GaCo2Nb2P (space group I-42d)
functional: MACE-MPA-0 (machine-learned potential)
volume of the conventional unit cell: 364.7 Å³
number of atoms in the cell: 24

Rh3LiNa2S6 (space group R-3)
functional: DFT (r2SCAN)
volume of the conventional unit cell (hexagonal axes): 619.6 Å³
number of formula units Z: 3
volume per atom: 17.21 Å³